DFT (PBEsol) run on ThHfPd6 (P63/mmc) finished: unit cell volume (Z = 2) = 267.8 Å³
DFT (PBEsol) run on RuCoNiPdSi₈ (R3m, no. 160) finished: unit cell volume (hexagonal axes, 36 atoms) = 506.9 Å³
r²SCAN+U run on TlCuO (I-4m2, no. 119) finished: unit cell volume (24 atoms) = 458.2 Å³, volume per atom = 19.09 Å³
DFT (r2SCAN) run on ScNi₂B₂C (I4/mmm, no. 139) finished: unit cell volume = 120.0 Å³, number of atoms in the cell = 12, volume per atom = 10.00 Å³
DFT (r2SCAN) run on Gd₈CuGa₇O₂₄ (P2₁/c, no. 14) finished: unit cell volume = 896.8 Å³, number of atoms in the cell = 80
hybrid DFT (HSE06) run on TiTaNbC₃ (Imm2, no. 44) finished: unit cell volume = 128.3 Å³, number of formula units Z = 2
DFT (PBEsol) run on SnHgSe₂ (I-42d, no. 122) finished: unit cell volume = 526.7 Å³, number of formula units Z = 4
r²SCAN+rVV10 run on Ca₃P₂ (Ia-3, no. 206) finished: unit cell volume = 2385 Å³, number of formula units Z = 16, volume per atom = 29.81 Å³
DFT (PBE) run on Cr2Nb2C3Sn (P63/mmc) finished: unit cell volume = 197.9 Å³, number of atoms in the cell = 16, volume per atom = 12.37 Å³
DFT (r2SCAN) run on Hg₂Zn₂SeTe₃ (P3m1, no. 156) finished: unit cell volume (8 atoms) = 244.2 Å³
DFT-LDA run on NiSbTe (P3m1, no. 156) finished: unit cell volume (3 atoms) = 63.44 Å³
DFT (r2SCAN) run on NaZnAs (Pnma, no. 62) finished: unit cell volume (12 atoms) = 230.6 Å³, volume per atom = 19.22 Å³
DFT-LDA run on ZrTiN2O (Fmm2) finished: unit cell volume = 307.2 Å³, number of atoms in the cell = 20
DFT-LDA run on RbIO₃ (R3m, no. 160) finished: unit cell volume (hexagonal axes, Z = 3) = 248.1 Å³
AM05 run on GeSi3 (P3m1) finished: unit cell volume = 83.00 Å³, number of formula units Z = 1
DFT (r2SCAN) run on Sr₃Pd₇In₂ (R-3m, no. 166) finished: unit cell volume (hexagonal axes) = 747.0 Å³, number of atoms in the cell = 36, volume per atom = 20.75 Å³
DFT (PBE) run on WC-type NbN finished: unit cell volume (2 atoms) = 21.73 Å³
MACE-MPA-0 (machine-learned potential) run on La₂O₂BrI (P4mm, no. 99) finished: unit cell volume (6 atoms) = 165.4 Å³
HISS run on AgAuC₂N₂S₂ (Pmn2₁, no. 31) finished: unit cell volume (Z = 2) = 345.7 Å³
CHGNet 0.3.0 (machine-learned potential) run on KMo₃Te₃ (P6₃/m, no. 176) (remark: doubtful: it relaxed to a cell whose proportions differ from the given one's by over 8%) finished: unit cell volume (Z = 2) = 405.3 Å³
DFT (r2SCAN) run on KBrO4 (Pnma) finished: unit cell volume (24 atoms) = 393.4 Å³
PET-OMAD-S (machine-learned potential) run on TaVSe₅ (P-1, no. 2) finished: unit cell volume (Z = 2) = 291.2 Å³
DFT (PBEsol) run on CaAg₂Ge₂ (I4/mmm, no. 139) finished: unit cell volume (Z = 2) = 198.6 Å³, volume per atom = 19.86 Å³
DFT (PBEsol) run on Cr₂GeO₄F₂ (Pnma, no. 62) (remark: not the ground state) finished: unit cell volume = 391.1 Å³, number of formula units Z = 4
MACE-MPA-0 (machine-learned potential) run on RhCo (C2/m, no. 12) finished: unit cell volume (8 atoms) = 103.0 Å³
PET-OMAD-S (machine-learned potential) run on Al₂B₄N₅Sb (R3, no. 146) finished: unit cell volume (hexagonal axes) = 350.1 Å³, number of atoms in the cell = 36
CHGNet 0.3.0+D3(BJ) (machine-learned potential) run on half-Heusler YPdBi (F-43m) finished: unit cell volume = 293.2 Å³, number of formula units Z = 4
DFT (r2SCAN) run on Ti₂W₂N₃ (R-3m, no. 166) finished: unit cell volume (hexagonal axes) = 222.0 Å³, number of atoms in the cell = 21
DFT (PBEsol) run on ScGa₂ (Cmcm, no. 63) finished: unit cell volume (Z = 4) = 214.6 Å³
r²SCAN+U run on Ba₂NiRuO₆ (C2/m, no. 12) finished: unit cell volume (40 atoms) = 539.2 Å³
r²SCAN+D3(BJ) run on ScBi3Se4Te2 (Cm) finished: unit cell volume = 600.2 Å³, number of atoms in the cell = 20
PBE+D3 run on In₂AlN₂As (P3m1, no. 156) finished: unit cell volume = 104.7 Å³, number of formula units Z = 1, volume per atom = 17.46 Å³